DFT results

Q: What does DFT-PBEsol give for a (100) slab of Ag₅SF₄ (I4/m) (film thickness 7.8 Å)?
A: The surface energy is 0.4 J/m^2.

Task: estimate the HSE03 result for a (110) slab of TiCu₂Ga (Fm3̄m) (film thickness 8.4 Å) (remark: doubtful: it includes the strain energy of another functional's geometry).
Answer: surface energy 1.7 J/m^2

Q: What does DFT (r2SCAN) give for the (012) surface of NiPt2 (Pnma)?
A: The surface energy is 1.9 J/m^2.

Task: estimate the DFT (r2SCAN) result for a (101) slab of Ni₁₂Ir₄Ge₁₀BAs₅ (P1) (non-spin-polarized).
Answer: surface energy 1.2 J/m^2

Q: What does r2SCAN+rVV10 give for a (211) slab of cubic K₂Sn₂O₃?
A: The surface energy is 0.7 J/m^2.

Task: estimate the r2SCAN+rVV10 result for a (101̄0) slab of MgTe (P6₄22) (remark: perhaps lowered by a distortion).
Answer: surface energy 0.4 J/m^2

Task: estimate the DFT (r2SCAN) result for a (100) slab of Ba₃PbMgUO₉ (P4/nmm).
Answer: surface energy 1.0 J/m^2

Task: estimate the r2SCAN+D3(BJ) result for the (110) surface of AgAt (F-43m) (14.1 Å film).
Answer: surface energy 0.1 J/m^2

Task: estimate the r2SCAN+rVV10 result for a (001) slab of GdIn₂₃As₈Se₂₄ (Cm) (remark: may be polar).
Answer: surface energy 0.5 J/m^2

Task: estimate the DFT (r2SCAN) result for a (010) slab of SrCaZnAsP (Cmc2₁) (terminated by Sr over As).
Answer: surface energy 0.9 J/m^2

Task: estimate the DFT (r2SCAN) result for a (211) slab of Al₂S₃ (I4̄2d) (remark: may be polar).
Answer: surface energy 0.3 J/m^2

Task: estimate the DFT (r2SCAN) result for a (100) slab of ordered In₀.₇₅Al₀.₂₅P (P4̄3m) (terminated by half a layer of In over 2 P).
Answer: surface energy 1.0 J/m^2

Task: estimate the PBEsol+SOC result for the (100) surface of RhCo8 (I4/mmm) (3.7 Å film).
Answer: surface energy 2.8 J/m^2

Task: estimate the DFT (r2SCAN) result for a (101̄1) slab of Zr₂CN (P6₃/mmc).
Answer: surface energy 2.2 J/m^2

Task: estimate the DFT (r2SCAN) result for a (101) slab of Mn₂Os₃Si (I4/mmm).
Answer: surface energy 2.9 J/m^2

Task: estimate the PET-OMat-S (machine-learned potential) result for the (10-10) surface of La3IrPd2Sn3 (P-62m) (19.6 Å film).
Answer: surface energy 0.8 J/m^2